Crystal & Symmetry & System & Method & Remark & Result \\
\hline
intermetallic MgAg$_4$Au & C2/m, no. 12 & - & r2SCAN meta-GGA & - & mean imaginary part of the interband dielectric function from 800 to 2500 nm 21 \\
HoSI & Pmmn & - & r²SCAN+rVV10 & - & vibrational free energy at 50 K 25 meV atom⁻¹; vibrational free energy at 100 K 18 meV atom⁻¹; vibrational free energy at 200 K -8 meV atom⁻¹; vibrational free energy at 298 K -46 meV atom⁻¹; vibrational free energy at 600 K -203 meV atom⁻¹; vibrational free energy at 1000 K -472 meV atom⁻¹ \\
intermetallic Zr$_2$Ni$_3$AgAl$_2$ & P3m1, no. 156 & - & r2SCAN meta-GGA & - & 4d-projected electron count per Zr site in the occupied bands 3.1; zirconium 4d band centre (filled states only, Fermi level at zero) -2.34 eV; 3d-projected electron count per Ni site in the occupied bands 8.8; nickel 3d band centre (filled states only, Fermi level at zero) -2.14 eV; 4d-projected electron count per Ag site in the occupied bands 9.6; silver 4d band centre (filled states only, Fermi level at zero) -5.84 eV \\
Sr$_4$ZrN$_4$ (strontium zirconium nitride) & P$\bar{1}$, no. 2 & positive charge carriers (holes) & r²SCAN+SOC & The undoped crystal's own electrons and holes change the coefficient by 10 μV/K or more up to 10¹⁸ per cm³ at 900 K, and the second set's often at heavier doping and lower temperature too. Those values hang on the gap, and on giving electrons and holes the same relaxation time. r2SCAN usually makes a gap too narrow. HSE06 gives these bands a gap of 1.76 eV & thermoelectric power at 900 K and a carrier density of 1e+18 cm⁻³ 708 μV/K; thermoelectric power at 900 K and a carrier density of 1e+19 cm⁻³ 571 μV/K; thermoelectric power at 900 K and a carrier density of 1e+20 cm⁻³ 374 μV/K; thermoelectric power at 900 K and a carrier density of 1e+21 cm⁻³ 181 μV/K \\